First-principles data

r2SCAN run on AlGa5N2P4 (space group P3m1, #156), (11-20) plane strained biaxially by +1.6% finished: strain energy per atom = 5.453 meV atom⁻¹, mean biaxial stress (tension positive) = 3.143 GPa
r2SCAN run on scandium silver oxide ScAg2O4 (space group I4_1/a, #88), uniaxially strained by +1.5% along [001], zero transverse strain finished: strain energy per atom = 1.903 meV atom⁻¹, applied uniaxial stress (σ > 0 for tension) = 3.738 GPa
PBEsol run on intermetallic CrFe4Rh (space group F-43m, #216), (001) plane strained biaxially by +1.5% (remark: doubtful) finished: strain energy per atom = 5.516 meV atom⁻¹, mean biaxial stress (tension positive) = 5.042 GPa
HSE06 run on barium antimonate (BaSb2O6) (space group P4/mmm, #123), (001) plane strained biaxially by -2% finished: strain energy per atom = 13.39 meV atom⁻¹, mean biaxial stress (tension positive) = -8.003 GPa
r2SCAN run on copper hafnium telluride Cu2HfTe3 (space group C2/m, #12), -3.6% uniaxial deformation along [100] finished: strain energy per atom = 8.678 meV atom⁻¹, applied uniaxial stress (σ > 0 for tension) = -3.089 GPa
PBEsol run on fergusonite YNbO4 (space group C2/c), -2.25% biaxial strain in the (010) plane, other dimensions held finished: strain energy per atom = 17.30 meV atom⁻¹, mean biaxial stress (tension positive) = -10.50 GPa
r2SCAN+D3(BJ)-ATM run on Hf3SnO8 (space group I-42m), +1.2% biaxial strain in the (001) plane finished: strain energy per atom = 5.473 meV atom⁻¹, mean biaxial stress (tension positive) = 6.444 GPa
SevenNet-l3i5 (machine-learned potential) run on uranium iron sulfide UFeS3 (space group Cmcm, #63), uniaxially strained by +2.4% along [001], zero transverse strain finished: strain energy per atom = 5.617 meV atom⁻¹, applied uniaxial stress (σ > 0 for tension) = 4.239 GPa
PET-OMat-S (machine-learned potential) run on In4P4SeZn (space group R3m, #160), +2.4% biaxial strain parallel to (0001), zero out-of-plane strain finished: strain energy per atom = 12.21 meV atom⁻¹, mean biaxial stress (tension positive) = 2.980 GPa
AM05 run on Hg5Se4Te (space group R3m, #160), (0001) plane strained biaxially by +1.5% finished: strain energy per atom = 3.326 meV atom⁻¹, mean biaxial stress (tension positive) = 1.123 GPa
r2SCAN run on Al3NPAs (space group Imm2), -3% biaxial strain in the (001) plane, other dimensions held finished: strain energy per atom = 26.64 meV atom⁻¹, mean biaxial stress (tension positive) = -8.799 GPa
rigid-ion Morse (force field) run on GeMg4O8Si (space group F-43m, #216), (001) plane strained biaxially by -1.5% finished: strain energy per atom = 4.202 meV atom⁻¹, mean biaxial stress (tension positive) = -4.605 GPa
GFN1-xTB (tight binding) run on Bi2GeSeTe3 (space group R3m, #160), (11-20) plane strained biaxially by +2.4% finished: strain energy per atom = 8.209 meV atom⁻¹, mean biaxial stress (tension positive) = 1.910 GPa
PBEsol run on CuInO3SSr2 (space group P4/nmm, #129), (001) plane strained biaxially by +0.8% finished: strain energy per atom = 1.119 meV atom⁻¹, mean biaxial stress (tension positive) = 1.396 GPa
r2SCAN+rVV10 run on rubidium indium iodide RbIn4I5 (space group I4/m, #87), +2.25% biaxial strain parallel to (001), zero out-of-plane strain finished: strain energy per atom = 5.605 meV atom⁻¹, mean biaxial stress (tension positive) = 0.873 GPa
rVV10 run on Hf2S4Se2Sn (space group P-3m1, #164), sheared by +1.8% between the [0001] and [1-100] axes finished: strain energy per atom = 0.178 meV atom⁻¹, τ = 0.129 GPa
PBEsol run on magnesium cadmium mercury telluride Mg2Cd2HgTe5 (space group R3m, #160), (0001) plane strained biaxially by -2.4% finished: strain energy per atom = 8.631 meV atom⁻¹, mean biaxial stress (tension positive) = -1.720 GPa
PBEsol run on CdZn3Se4 (space group R3m), +2.4% biaxial strain in the (11-20) plane, other dimensions held finished: strain energy per atom = 11.53 meV atom⁻¹, mean biaxial stress (tension positive) = 3.083 GPa
PET-MAD-S 1.6 (machine-learned potential) run on 8H-SiC (space group P63mc), +3% uniaxial strain along [0001], other dimensions held finished: strain energy per atom = 13.90 meV atom⁻¹, applied uniaxial stress (σ > 0 for tension) = 14.15 GPa
LDA run on zinc-blende aluminum nitride, uniaxially strained by +1.5% along [111], zero transverse strain finished: strain energy per atom = 3.150 meV atom⁻¹, applied uniaxial stress (σ > 0 for tension) = 6.758 GPa
r2SCAN+rVV10 run on Sr2Sb2O2S3 (space group C2/m), +2.4% biaxial strain in the (001) plane finished: strain energy per atom = 8.501 meV atom⁻¹, mean biaxial stress (tension positive) = 2.517 GPa
optB88-vdW run on Mg2PbSb4Si (space group I-4, #82), (001) plane strained biaxially by +0.8% finished: strain energy per atom = 0.577 meV atom⁻¹, mean biaxial stress (tension positive) = 0.344 GPa
vdW-DF-C09 run on L12 NiPt3 (space group Pm-3m, #221), sheared by +6.75% between the [110] and [001] axes (remark: doubtful) finished: strain energy per atom = 24.61 meV atom⁻¹
r2SCAN run on PTO (PbTiO3) (space group P2_1/m, #11), (100) plane strained biaxially by -1.5% finished: strain energy per atom = 1.676 meV atom⁻¹, mean biaxial stress (tension positive) = -1.157 GPa